Simulation summary

## BiInO3 (space group Pcca)
r2SCAN meta-GGA results
mean electron effective mass: 0.34 electron masses

## C5H5ClIAs (space group P21/m), at 3 GPa
rVV10 results
remark: doubtful: the cell isn't fully relaxed
mean electron effective mass: 1.36 electron masses

## PtRb2Sb2 (space group #63)
r²SCAN+rVV10 results
mean electron effective mass: 0.33 electron masses

## Br2Cl2MgRb2 (space group #139)
r²SCAN+SOC results
mean electron effective mass: 0.38 electron masses

## O12Sn3SrTi4 (space group #38), -1.5% uniaxial strain along [010], other dimensions held
SG4 results
remark: doubtful
mean electron effective mass: 1.22 electron masses

## Ag3NbO4 (space group #44)
TASK results
mean electron effective mass: 0.63 electron masses

## C2H14F4O5SZr (space group P-1)
HSE06+D3(BJ) results
remark: doubtful
mean electron effective mass: 9.14 electron masses

## AsNiO6Ti (space group #163)
r²SCAN+U results
mean electron effective mass: 3.90 electron masses